Simulation summary

Task: estimate the DFT (LDA) result for CdIn₂GeSbAs₃ [Cm, No. 8].
Answer: cell volume V 432.8 Å³ and number of atoms in the cell 16

Q: What does PET-MAD-S 1.6 (machine-learned potential) give for ZrTiO₄ [C2, No. 5]?
A: The cell volume V (12 atoms) is 155.2 Å³ and the volume per atom is 12.93 Å³.

Q: What does Stillinger-Weber (force field) give for HgTe [P6₃mc, No. 186]?
A: The cell volume V is 404.4 Å³ and the number of atoms in the cell is 12.

Task: estimate the DFT-PBEsol result for Lu₃Ru₂Zn₄ [C2/m, No. 12].
Answer: cell volume V (Z = 2) 316.0 Å³